According to r2SCAN+U, CaLaMnSnO₆ (P1) has an elastic modulus c11 of 255 GPa, an elastic modulus c12 of 109 GPa, an elastic modulus c13 of 112 GPa, an elastic modulus c22 of 238 GPa, an elastic modulus c23 of 106 GPa and an elastic modulus c33 of 279 GPa.
At the r2SCAN+rVV10 level, CsSb (P212121) shows an elastic modulus c11 of 26.4 GPa, an elastic modulus c12 of 8.6 GPa, an elastic modulus c13 of 8.8 GPa, an elastic modulus c22 of 19.9 GPa, an elastic modulus c23 of 12.1 GPa and an elastic modulus c33 of 21.4 GPa.
According to r2SCAN+rVV10, La₆Bi₅Sb (C2/m) has an elastic modulus c46 of 18.5 GPa.
According to r2SCAN+rVV10 and r2SCAN, Bi₃AsTe₆ (R3m) has an elastic modulus c11 of 74.4 GPa, an elastic modulus c12 of 19.6 GPa, an elastic modulus c13 of 18.8 GPa, an elastic modulus c33 of 31.7 GPa, an elastic modulus c44 of 20.0 GPa and an elastic modulus c14 of 10.4 GPa.
According to r2SCAN, ScIrSi₃ (I4mm) has an elastic modulus c11 of 190 GPa, an elastic modulus c12 of 91.6 GPa, an elastic modulus c13 of 111 GPa, an elastic modulus c33 of 269 GPa, an elastic modulus c44 of 44.9 GPa and an elastic modulus c66 of 39.3 GPa.
According to r2SCAN+U, CaFeV(P₂O₇)₂ (P1) has an elastic modulus c11 of 130 GPa, an elastic modulus c12 of 39.0 GPa, an elastic modulus c13 of 36.9 GPa, an elastic modulus c22 of 113 GPa, an elastic modulus c23 of 52.9 GPa and an elastic modulus c33 of 106 GPa.
According to r2SCAN, YMn2B6 (Immm) has an elastic modulus c44 of 201 GPa, an elastic modulus c55 of 189 GPa and an elastic modulus c66 of 190 GPa.
At the r2SCAN+rVV10 level, C₁₂H₁₀Cl₂N₂O₄Pd (P1̄) shows an elastic modulus c44 of 49.5 GPa, an elastic modulus c55 of 10.6 GPa, an elastic modulus c66 of 9.0 GPa, an elastic modulus c14 of -1.6 GPa, an elastic modulus c15 of -2.0 GPa and an elastic modulus c16 of 1.0 GPa.
According to r2SCAN+rVV10, C₉H₂₄Cl₂N₂O (P1̄) has an elastic modulus c44 of 1.8 GPa, an elastic modulus c55 of 4.1 GPa, an elastic modulus c66 of 9.4 GPa, an elastic modulus c14 of -1.1 GPa, an elastic modulus c15 of 2.8 GPa and an elastic modulus c16 of 1.0 GPa.
According to r2SCAN, La₂PtAuZn₄ (Amm2) has an elastic modulus c44 of 16.0 GPa, an elastic modulus c55 of 26.8 GPa and an elastic modulus c66 of 48.2 GPa.
According to r2SCAN, Tl2Cu2SnS4 (Ibam) has an elastic modulus c11 of 55.0 GPa, an elastic modulus c12 of 35.0 GPa, an elastic modulus c13 of 33.8 GPa, an elastic modulus c22 of 52.9 GPa, an elastic modulus c23 of 21.3 GPa and an elastic modulus c33 of 58.5 GPa.
At the r2SCAN level, HfRhCu (Cmcm) shows an elastic modulus c11 of 252 GPa, an elastic modulus c12 of 141 GPa, an elastic modulus c13 of 150 GPa, an elastic modulus c22 of 235 GPa, an elastic modulus c23 of 141 GPa and an elastic modulus c33 of 255 GPa.
According to r2SCAN, BaIn3Sn2 (C2/m) has an elastic modulus c44 of 15.3 GPa, an elastic modulus c55 of 20.5 GPa, an elastic modulus c66 of 18.5 GPa, an elastic modulus c15 of 0.8 GPa, an elastic modulus c25 of -2.2 GPa and an elastic modulus c35 of 0.3 GPa.
At the r2SCAN level, TaNb (Pm3̄m) shows an elastic modulus c11 of 265 GPa, an elastic modulus c12 of 151 GPa and an elastic modulus c44 of 45.0 GPa.
According to r2SCAN, BaCaMg2Si2 (P-3m1) has an elastic modulus c11 of 101 GPa, an elastic modulus c12 of 26.2 GPa, an elastic modulus c13 of 23.9 GPa, an elastic modulus c33 of 60.1 GPa, an elastic modulus c44 of 33.8 GPa and an elastic modulus c14 of 3.9 GPa.
According to r2SCAN+rVV10 and r2SCAN, Cd₅Te₄Se (P3m1) has an elastic modulus c11 of 62.4 GPa, an elastic modulus c12 of 37.5 GPa, an elastic modulus c13 of 31.2 GPa, an elastic modulus c33 of 73.4 GPa, an elastic modulus c44 of 11.0 GPa and an elastic modulus c14 of -0.4 GPa.
At the r2SCAN+rVV10 and r2SCAN level, RbGeBr₃ (rubidium germanium bromide) (Pna2₁) shows an elastic modulus c44 of 5.9 GPa, an elastic modulus c55 of 7.1 GPa and an elastic modulus c66 of 9.5 GPa.
According to r2SCAN, Sc3Ru2Al (P4/mmm) has an elastic modulus c11 of 217 GPa, an elastic modulus c12 of 74.2 GPa, an elastic modulus c13 of 83.1 GPa, an elastic modulus c33 of 164 GPa, an elastic modulus c44 of 59.4 GPa and an elastic modulus c66 of 64.9 GPa.
At the r2SCAN level, Ti₂Ta₄Nb (P1̄) shows an elastic modulus c11 of 260 GPa, an elastic modulus c12 of 114 GPa, an elastic modulus c13 of 130 GPa, an elastic modulus c22 of 243 GPa, an elastic modulus c23 of 147 GPa and an elastic modulus c33 of 234 GPa.
At the r2SCAN+rVV10 level, NaCl·2H2O (P21/c) shows an elastic modulus c11 of 31.6 GPa, an elastic modulus c12 of 14.8 GPa, an elastic modulus c13 of 16.7 GPa, an elastic modulus c22 of 38.9 GPa, an elastic modulus c23 of 18.7 GPa and an elastic modulus c33 of 36.5 GPa.
According to r2SCAN, SrCa₄P₈ (C2/m) has an elastic modulus c46 of 8.8 GPa.
According to r2SCAN, CaY₂Pt₉ (R3̄m) has an elastic modulus c11 of 276 GPa, an elastic modulus c12 of 141 GPa, an elastic modulus c13 of 123 GPa, an elastic modulus c33 of 302 GPa, an elastic modulus c44 of 38.5 GPa and an elastic modulus c14 of 17.1 GPa.
According to r2SCAN, Dy2Mo3Si4 (P21/c) has an elastic modulus c11 of 294 GPa, an elastic modulus c12 of 113 GPa, an elastic modulus c13 of 94.2 GPa, an elastic modulus c22 of 290 GPa, an elastic modulus c23 of 88.2 GPa and an elastic modulus c33 of 322 GPa.
At the r2SCAN level, CuZnGaSe₃ (Cm) shows an elastic modulus c44 of 37.2 GPa, an elastic modulus c55 of 32.2 GPa, an elastic modulus c66 of 23.3 GPa, an elastic modulus c15 of -3.0 GPa, an elastic modulus c25 of -9.0 GPa and an elastic modulus c35 of 13.6 GPa.